Formula; Symmetry; System; Method; Remark; Result
tetragonal magnesium rhodium aluminum boride (Mg2Rh5AlB2); P4/mbm, no. 127; carbon incorporated on the boron sublattice, site fraction 1/8; BEEF-vdW; -; N(E) within ~0.4 eV of E_F 0.272 states/eV per atom
monoclinic hafnium zirconium vanadium nitride (HfZr2VN4); C2, no. 5; ferromagnetic (110) planes stacked antiferromagnetically; HISS; -; "N(E) within ~0.4 eV of E_F 0.181 states/eV per atom; largest local spin magnetic moment μ_spin 2.288 μ_B; energy relative to the solution obtained from ferromagnetic initial spins -43.45 meV per V atom"
cubic ruthenium rhodium aluminum silicide (RuRhAlSi); F-43m, no. 216; neutral aluminum vacancy defect, periodic cell with 32 atoms; vdW-DF-cx; -; N(E) within ~0.4 eV of E_F 0.176 states/eV per atom
trigonal intermetallic AuCu2Sn3; P-3m1, no. 164; germanium incorporated on the tin sublattice (site 2 of 3), site fraction 1/18; r2SCAN; -; N(E) within ~0.4 eV of E_F 0.306 states/eV per atom
HfNb2Pd15Si3; Cmmm; -1.6% uniaxial strain along [010]; BEEF-vdW; -; N(E) within ~0.4 eV of E_F 0.635 states/eV per atom
tetragonal intermetallic La5Ag3; P4/mmm, no. 123; strontium incorporated on the lanthanum sublattice (next to 8 Ag and 6 La), site fraction 1/20; PBEsol; -; N(E) within ~0.4 eV of E_F 1.089 states/eV per atom
Pt4Al3Ge; Pm; -; HSE06; doubtful: it relaxed to a cell whose proportions differ from the given one's by over 8%; "N(E) within ~0.4 eV of E_F 0.249 states/eV per atom; maximum zone-centre vibrational frequency of the computational cell 361.6 cm⁻¹; E_mix (ref. PtGe and PtAl, both Pnma) -9.555 meV per atom"
β1-trinickel silicide; -; -; r2SCAN+rVV10; -; N(E) within ~0.4 eV of E_F 0.589 states/eV per atom
Fe4CoPd2Ni; P4/mmm; neutral Fe vacancy, 32-atom cell; r2SCAN+rVV10; -; "N(E) within ~0.4 eV of E_F 0.673 states/eV per atom; spin polarization ratio near the Fermi energy -62.85 %; total spin moment m_s of the cell 58.23 μ_B; largest local spin magnetic moment μ_spin 3.223 μ_B"
monoclinic intermetallic CrPtPdNi; P2/m, no. 10; (010) biaxial strain, ε = -1.6%; PBEsol; -; "N(E) within ~0.4 eV of E_F 1.207 states/eV per atom; largest local spin magnetic moment μ_spin 2.776 μ_B; energy relative to the unstrained structure 8.191 meV per atom; half-trace of the in-plane stress tensor (compression negative) -6.058 GPa"
trigonal HfW4Si3C8; P3m1, no. 156; -; LDA; -; N(E) within ~0.4 eV of E_F 0.445 states/eV per atom
L12 Fe3Pt; Pm-3m, no. 221; bismuth incorporated on the iron sublattice, site fraction 1/24; r2SCAN; -; "N(E) within ~0.4 eV of E_F 0.675 states/eV per atom; spin polarization ratio near the Fermi energy -66.33 %; total spin moment m_s of the cell 71.06 μ_B; largest local spin magnetic moment μ_spin 3.296 μ_B"
orthorhombic sodium silver gold telluride (Na2AgAuTe2); Amm2, no. 38; -; r2SCAN; -; "N(E) within ~0.4 eV of E_F 0.041 states/eV per atom; energy difference ΔE with respect to the P-6m2 ordered configuration 3.662 meV per atom"
tetragonal intermetallic Pt4Cu3; I4/mmm, no. 139; gallium incorporated on the platinum sublattice (site 1 of 2), site fraction 1/20; TM; -; N(E) within ~0.4 eV of E_F 0.831 states/eV per atom
Sc3Hf2ZrRu3Ir3; Imm2; -; BEEF-vdW; -; N(E) within ~0.4 eV of E_F 0.344 states/eV per atom
hexagonal Zr6GeSb2; P-62m, no. 189; ordering with P-62m symmetry, 50% of pairs unlike; AM05; -; N(E) within ~0.4 eV of E_F 0.637 states/eV per atom